Simulation summary

TiFe2SrO6 (R32, no. 155) was studied in rigid-ion Morse (force field), where its unit cell volume (hexagonal axes) equals 342.5 Å³, its number of atoms in the cell equals 30 and its volume per atom equals 11.42 Å³.
Within LDA, Li3As (P6/mmm) is found to have a unit-cell volume of 81.10 Å³ and a number of formula units Z of 1.
TlAgI2 (I4/mcm, no. 140) was studied in r²SCAN, where its conventional cell volume (Z = 4) equals 549.8 Å³.
Within r²SCAN+rVV10, Bi2MgTe4 (Cmc21) is found to have a unit cell volume (28 atoms) of 934.1 Å³.
Within r²SCAN, Rh2NdSi2 (I4/mmm, no. 139) is found to have a cell volume V (Z = 2) of 169.6 Å³.
Within r²SCAN+rVV10, BaCN2 (Pa-3, no. 205) is found to have a cell volume V of 296.6 Å³ and a number of atoms in the cell of 16.
PtGd (Pnma, no. 62) was studied in r²SCAN, where its unit cell volume equals 180.9 Å³ and its number of atoms in the cell equals 8.
Within SevenNet-0 (machine-learned potential), TiCsSSe (Pmm2, no. 25) is found to have a cell volume V (Z = 1) of 133.9 Å³.
SrBa2NAs (P4/mmm, no. 123) was studied in r²SCAN, where its conventional cell volume (5 atoms) equals 150.1 Å³.
Within HSE, AuKI4 (P2_1/c, no. 14) is found to have a unit cell volume of 1031 Å³, a number of formula units Z of 4 and a volume per atom of 42.96 Å³.
Within r²SCAN+rVV10, MoNBr2 (Ama2) is found to have a unit cell volume of 374.9 Å³ and a number of formula units Z of 4.
Within AM05, chalcopyrite SnCdAs2 is found to have a unit cell volume of 451.8 Å³, a number of atoms in the cell of 16 and a volume per atom of 28.24 Å³.
PdLiSi (F-43m, no. 216) was studied in r²SCAN, where its unit cell volume (12 atoms) equals 186.1 Å³ and its volume per atom equals 15.51 Å³.
Within HSE, MgZrSi (P-6m2, no. 187) is found to have a unit cell volume (3 atoms) of 54.94 Å³.
Within PBE+D3(BJ), ZrHfSe2Te2 (Pm, no. 6) is found to have a unit cell volume of 159.0 Å³ and a number of formula units Z of 1.
RhCoBaP2 (I-4m2, no. 119) was studied in PET-OMat-S (machine-learned potential), where its unit cell volume equals 191.6 Å³ and its number of atoms in the cell equals 10.